Task: estimate the DFT (r2SCAN) result for tetragonal BaNiSnGe2 (I4mm).
Answer: modulus of rigidity 40.0 GPa, Young's modulus E 101 GPa, Poisson's ratio (μ) 0.26, ρ 6.91 g/cc, hydrostatic bulk modulus 70.5 GPa and universal anisotropy index A^U 0.12

Q: What does HSE03 give for trigonal Mg2ZnS2Te (P3m1)?
A: The theoretical band gap is 0.00 eV.

Q: What does hybrid DFT (HSE06) give for monoclinic SrAlVO5 (C2/c)?
A: The theoretical band gap is 3.87 eV.

Q: What does PET-OMat-S (machine-learned potential) give for orthorhombic Mo2RhNi (Pmmm)?
A: The volume per atom is 14.0 A^3/atom.

Task: estimate the r2SCAN+rVV10 result for the monoclinic YTaO4 (001)/stannite Cu2CdSnTe4 (101) interface.
Answer: W_sep 0.64 J/m², shortest distance across the interface 1.95 Å and interface dipole potential -0.29 eV

Task: estimate the r2SCAN+U result for Fe3OF5 (C2/m) (at 300 K).
Answer: median MFP of heat-carrying phonons 19 nm, median v_g of heat-carrying phonons 2.9 km s⁻¹ and median lifetime of the phonons responsible for heat conduction 5.9 ps

Q: What does HSE06+D3 give for orthorhombic GaSCl (Pmn21)?
A: The formation enthalpy is -1.06 eV per atom.

Task: estimate the r2SCAN-L result for trigonal Ni2Cu (P-3m1).
Answer: volume per atom 11.0 A^3/atom

Q: What does DFT (r2SCAN) give for tetragonal CaZn2Al2 (I4/mmm) (remark: without LO-TO splitting)?
A: The highest optical phonon frequency at Γ is 275 1/cm.

Q: What does DFT (r2SCAN) give for Ni5Pd2 (Ibam)?
A: The magnetic moment is 0.65 μB per atom.

Q: What does r2SCAN+rVV10 give for monoclinic Cs2TlYBr6 (P21/c)?
A: The formation enthalpy is -1.91 eV per atom.

Q: What does DFT (r2SCAN) give for dilute-limit Mo incorporation in epsilon-Cu3Sn (Pmmn) (remark: it replaces Cu; with a chemical potential of 0.0 eV for the replaced atom)?
A: The ΔH_sol (elemental solute reference) is 1.53 eV.

Q: What does DFT (r2SCAN) give for Mg4Rh5Ga (P4/mmm)?
A: The interband imaginary permittivity ε″ at 0.5 eV is 36, the interband imaginary permittivity ε″ at 0.75 eV is 24, the interband imaginary permittivity ε″ at 1 eV is 19, the interband imaginary permittivity ε″ at 1.25 eV is 13, the interband imaginary permittivity ε″ at 1.5 eV is 12 and the interband imaginary permittivity ε″ at 2 eV is 12.

Task: estimate the DFT (r2SCAN) result for Lu4AsS3 (I4/mmm).
Answer: interband imaginary permittivity ε″ at 3 eV 2.6 and interband imaginary permittivity ε″ at 5 eV 4.8

Task: estimate the r2SCAN+rVV10 result for CaRhBi2 (P4/nmm).
Answer: V_zz at the Ca nucleus -1.20 ×10²¹ V/m², Ca quadrupolar asymmetry parameter η_Q 0.00, Ca NQCC (absolute value) 1.18 MHz, highest pure quadrupole resonance frequency of calcium 0.253 MHz, V_zz at the Rh nucleus -0.66 ×10²¹ V/m² and Rh quadrupolar asymmetry parameter η_Q 0.00

Q: What does r2SCAN+rVV10 with HSE06 band edges give for cubic GaSb (110)/orthorhombic SnS (100)?
A: The ΔE_v (GaSb relative to SnS) is 0.46 eV.

Q: What does r2SCAN+rVV10 give for CsAmI6 (R-3m)?
A: The magnetic moment is 0.00 μB per atom.

Q: What does r2SCAN+U shifted to the HSE06 gap give for monoclinic BiMnFeAmO6 (P21)?
A: The theoretical absorption onset energy minus bandgap is 0.97 eV, the direct absorption onset at α = 10 μm⁻¹ is 2.24 eV, the linear absorption coefficient (direct transitions, 589 nm) is 0.00 per μm and the limiting efficiency of a 0.5-micrometre-thick solar cell based on the direct absorption spectrum is 8.4 %.

Task: estimate the r2SCAN+U result for tetragonal Ba2LaCu2NbO8 (I4/mcm).
Answer: NN Nb–O separation 1.96 Å, NN Cu–O separation 1.99 Å, NN La–O separation 2.52 Å and NN Ba–O separation 2.83 Å

Task: estimate the r2SCAN+U result for cubic Ra2NiPaO6 (Fm-3m).
Answer: magnetic moment 0.10 μB per atom

Task: estimate the r2SCANh result for rhombohedral Ba2PrSbO6 (R-3) (remark: 4f levels left out).
Answer: theoretical band gap 5.76 eV

Task: estimate the r2SCAN with HSE06 band edges result for the Ag_Cd defect in monoclinic CdSO4·H2O (P21/c) (under the most favorable growth conditions for the defect).
Answer: defect formation enthalpy with the Fermi energy at midgap 0.21 eV

Task: estimate the DFT (r2SCAN) result for monoclinic LaNiGa (C2/m).
Answer: interband imaginary permittivity ε″ at 0.5 eV 45, interband imaginary permittivity ε″ at 0.75 eV 45, interband imaginary permittivity ε″ at 1 eV 36, interband imaginary permittivity ε″ at 1.25 eV 29, interband imaginary permittivity ε″ at 1.5 eV 24 and interband imaginary permittivity ε″ at 2 eV 19

Q: What does DFT (r2SCAN) give for Sc4Mg5Pd2 (P2/m)?
A: The D(E_F) is 0.70 per eV per atom.

Q: What does DFT (r2SCAN) give for monoclinic Na4P2S6 (C2/m)?
A: The average partial charge on sodium by Bader partitioning is 0.87 e, the average partial charge on phosphorus by Bader partitioning is 1.37 e and the average partial charge on sulfur by Bader partitioning is -1.03 e.

Q: What does r2SCAN+rVV10 give for Cmme Pb2OClF(010) on F-43m GaAs(100)?
A: The shortest distance across the interface is 2.52 Å.

Task: estimate the DFT (PBEsol) result for Al3Se2 (R-3m).
Answer: formation enthalpy -0.31 eV per atom

Q: What does HSE06 + spin-orbit coupling give for free carriers (electrons) in orthorhombic BiMgO3 (Pnma)?
A: The Seebeck coefficient α for a doping density of 1e+18/cm³ at 600 K is 9 μV/K, the Seebeck coefficient α for a doping density of 1e+19/cm³ at 600 K is 8 μV/K, the Seebeck coefficient α for a doping density of 1e+20/cm³ at 600 K is 2 μV/K and the Seebeck coefficient α for a doping density of 1e+21/cm³ at 600 K is -33 μV/K.

Q: What does AM05 give for hexagonal LuNiPb (P63mc) (at p = 8 GPa)?
A: The theoretical band gap is 0.00 eV.

Task: estimate the DFT (r2SCAN) result for monoclinic CuInAl4Se8 (C2).
Answer: formation enthalpy -0.88 eV per atom

Q: What does DFT (r2SCAN) give for Zr2Pd on Ga2AsP(001)?
A: The interfacial energy per unit area (γ_int) is -0.88 J/m².

Q: What does DFT (r2SCAN) give for cubic Fr3CrH6 (Fm-3m)?
A: The electron effective mass m_n* (density of states) is 1.0 mₑ, the effective conduction band density of states (300 K) is 2.7e+19 per cm³, the energy separation to the next conduction band of the same spin is 0.56 eV, the hole density-of-states effective mass is 35 mₑ, the effective density of states at the valence band edge at room temperature is 5.2e+21 per cm³ and the spacing between the uppermost valence band and the next one of like spin is 0.00 eV.